DFT results

Fr5NbS4Cl2 (space group Amm2)
functional: r2SCAN+rVV10
principal EFG component V_zz at the Nb site: 1.15 ×10²¹ V/m²
EFG asymmetry parameter η at the Nb site: 0.07
Nb quadrupolar coupling constant C_Q (absolute value): 8.87 MHz
highest Nb NQR frequency: 1.48 MHz
principal EFG component V_zz at the Cl site: -1.28 ×10²¹ V/m²
EFG asymmetry parameter η at the Cl site: 0.10

NaLi₂YSb₂ (space group P3̄m1)
functional: DFT (r2SCAN)
principal EFG component V_zz at the Na site: -0.21 ×10²¹ V/m²
EFG asymmetry parameter η at the Na site: 0.00
Na quadrupolar coupling constant C_Q (absolute value): 0.530 MHz
highest Na NQR frequency: 0.265 MHz
principal EFG component V_zz at the Li site: 0.052 ×10²¹ V/m²
EFG asymmetry parameter η at the Li site: 0.00

RbKSnSe₂S (space group P1̄)
functional: r2SCAN+rVV10
principal EFG component V_zz at the Rb site: -3.02 ×10²¹ V/m²
EFG asymmetry parameter η at the Rb site: 0.90
Rb quadrupolar coupling constant C_Q (absolute value): 9.76 MHz
highest Rb NQR frequency: 5.50 MHz
principal EFG component V_zz at the K site: 0.65 ×10²¹ V/m²
EFG asymmetry parameter η at the K site: 0.76

Pb2Hf3S8 (space group C2/m)
functional: r2SCAN+rVV10
principal EFG component V_zz at the Pb site: -9.89 ×10²¹ V/m²
EFG asymmetry parameter η at the Pb site: 0.89

MnSb₂H₄F₁₆ (space group P1̄)
functional: r2SCAN+U+rVV10
principal EFG component V_zz at the Mn site: -2.26 ×10²¹ V/m²
EFG asymmetry parameter η at the Mn site: 0.09
Mn quadrupolar coupling constant C_Q (absolute value): 18.0 MHz
highest Mn NQR frequency: 5.40 MHz
principal EFG component V_zz at the Sb site: -9.98 ×10²¹ V/m²
EFG asymmetry parameter η at the Sb site: 0.64

Y₃RuIn₃Sn₂ (space group P6̄2m)
functional: DFT (r2SCAN)
principal EFG component V_zz at the In site: -18.7 ×10²¹ V/m²
EFG asymmetry parameter η at the In site: 0.13
In quadrupolar coupling constant C_Q (absolute value): 348 MHz
highest In NQR frequency: 58.0 MHz
principal EFG component V_zz at the Sn site: -12.4 ×10²¹ V/m²
EFG asymmetry parameter η at the Sn site: 0.00

Ti₃Ge₂ (space group P4/mbm)
functional: DFT (r2SCAN)
principal EFG component V_zz at the Ge site: 6.10 ×10²¹ V/m²
EFG asymmetry parameter η at the Ge site: 0.73
Ge quadrupolar coupling constant C_Q (absolute value): 28.9 MHz
highest Ge NQR frequency: 4.61 MHz

hexagonal K₂MnF₆
functional: r2SCAN+U
principal EFG component V_zz at the Mn site: 0.22 ×10²¹ V/m²
EFG asymmetry parameter η at the Mn site: 0.00
Mn quadrupolar coupling constant C_Q (absolute value): 1.75 MHz
highest Mn NQR frequency: 0.524 MHz

BiTiTaO₆ (space group P3̄1c)
functional: DFT (r2SCAN)
principal EFG component V_zz at the O site: 3.44 ×10²¹ V/m²
EFG asymmetry parameter η at the O site: 0.33
O quadrupolar coupling constant C_Q (absolute value): 2.13 MHz
highest O NQR frequency: 0.625 MHz

SrZr4(PO4)6 (space group R-3)
functional: DFT (r2SCAN)
principal EFG component V_zz at the Sr site: -11.8 ×10²¹ V/m²
EFG asymmetry parameter η at the Sr site: 0.00
Sr quadrupolar coupling constant C_Q (absolute value): 86.9 MHz
highest Sr NQR frequency: 14.5 MHz
principal EFG component V_zz at the P site: 0.81 ×10²¹ V/m²
EFG asymmetry parameter η at the P site: 0.78

La₂MoTe₃O₁₂ (space group Pnma)
functional: DFT (r2SCAN)
principal EFG component V_zz at the La site: -9.07 ×10²¹ V/m²
EFG asymmetry parameter η at the La site: 0.95
La quadrupolar coupling constant C_Q (absolute value): 45.2 MHz
highest La NQR frequency: 8.74 MHz
principal EFG component V_zz at the Mo site: -2.44 ×10²¹ V/m²
EFG asymmetry parameter η at the Mo site: 0.05

SrPd₄Sn₂ (space group P4₂/mnm)
functional: DFT (r2SCAN)
principal EFG component V_zz at the Sr site: -1.49 ×10²¹ V/m²
EFG asymmetry parameter η at the Sr site: 0.59
Sr quadrupolar coupling constant C_Q (absolute value): 11.0 MHz
highest Sr NQR frequency: 1.78 MHz
principal EFG component V_zz at the Pd site: -3.17 ×10²¹ V/m²
EFG asymmetry parameter η at the Pd site: 0.13

InSnCl₃ (space group R3̄)
functional: r2SCAN+rVV10
principal EFG component V_zz at the In site: -4.07 ×10²¹ V/m²
EFG asymmetry parameter η at the In site: 0.00
In quadrupolar coupling constant C_Q (absolute value): 75.9 MHz
highest In NQR frequency: 12.7 MHz
principal EFG component V_zz at the Sn site: -14.6 ×10²¹ V/m²
EFG asymmetry parameter η at the Sn site: 0.00

Ti2FeAl (space group P4/mmm)
functional: DFT (r2SCAN)
principal EFG component V_zz at the Ti site: 0.15 ×10²¹ V/m²
EFG asymmetry parameter η at the Ti site: 0.00
Ti quadrupolar coupling constant C_Q (absolute value): 0.910 MHz
highest Ti NQR frequency: 0.195 MHz
principal EFG component V_zz at the Fe site: 0.43 ×10²¹ V/m²
EFG asymmetry parameter η at the Fe site: 0.00

La₃Zn₃Ge₂ (space group Cmcm)
functional: DFT (r2SCAN)
principal EFG component V_zz at the Ge site: 4.88 ×10²¹ V/m²
EFG asymmetry parameter η at the Ge site: 0.96
Ge quadrupolar coupling constant C_Q (absolute value): 23.1 MHz
highest Ge NQR frequency: 3.55 MHz

C₁₄H₈N₆O₂ (space group P2₁/c)
functional: r2SCAN+rVV10
principal EFG component V_zz at the O site: 13.5 ×10²¹ V/m²
EFG asymmetry parameter η at the O site: 0.05
O quadrupolar coupling constant C_Q (absolute value): 8.35 MHz
highest O NQR frequency: 2.50 MHz